1. SrB2PtO6 [R-3], +2% biaxial strain in the (11-20) plane: HSE06 hybrid DFT computed smallest direct gap 4.105 eV
2. Cd3Hg2Zn3S8 [P3m1], -1% biaxial strain in the (0001) plane: r²SCAN0 computed smallest direct gap 2.498 eV
3. orthorhombic S1 Se1 Sn1 [No. 24], in the unit cell of GeSSe: M06-2X computed smallest direct gap 4.906 eV
4. trigonal Al3 As1 Ga1 N3(11-20) surface [No. 156], thickness t = 6.5 Å: HSE06 hybrid DFT computed smallest direct gap 1.583 eV
5. tetragonal Be2 Ge1 P4 Si1 [No. 82]: HSE06 hybrid DFT computed smallest direct gap 1.909 eV, hole mass (harmonic mean over directions) 0.289 m_e
6. rhombohedral In1 S6 Sb2 Sc1 [No. 160], biaxial ε_∥ = +3%, (0001) plane: HSE06 hybrid DFT computed smallest direct gap 1.133 eV
7. tetragonal AlNbO4 (aluminum orthoniobate) [No. 109], +0.75% [001]/[100] shear strain: HSE06 hybrid DFT computed smallest direct gap 3.759 eV, energy relative to the unstrained cell 0.223 meV/atom, shear stress 0.924 GPa
8. rhombohedral C5 N4 [No. 161], biaxial ε_∥ = +2%, (11-20) plane: HSE12 computed smallest direct gap 8.198 eV, median energy of the optical transitions 10.84 eV
9. orthorhombic Ga2 P1 Sb1 [No. 26]: GGA-PBEsol computed smallest direct gap 0.155 eV
10. Al4GaP5 [I-4]: DD-r²SCANH computed smallest direct gap 2.968 eV
11. monoclinic Bi2WO6 (bismuth tungsten oxide) [No. 12], (100)-plane biaxial strain: -3%, cell clamped out of plane: GGA-PBEsol computed smallest direct gap 1.977 eV
12. orthorhombic Br4 Cu2 K1 Li1 [No. 23]: vdW-DF3-opt2 computed smallest direct gap 2.616 eV
13. orthorhombic Cd2 Hg1 Mg2 Te5 [No. 44], biaxial ε_∥ = -0.8%, (100) plane: ωB97X (remark: doubtful: the k-mesh, or the interpolation on it, may be too coarse) computed smallest direct gap 6.150 eV
14. C3H5N5 [P21/c]: mTASK computed smallest direct gap 4.793 eV
15. triclinic C16H4Cl4N4 [No. 2], biaxial ε_∥ = -0.5%, (010) plane: HSE06+D3(BJ) computed smallest direct gap 2.311 eV
16. rhombohedral H2 Pd1 Sr1 [No. 166], in the unit cell of BaPdH2: M06-2X computed smallest direct gap 3.725 eV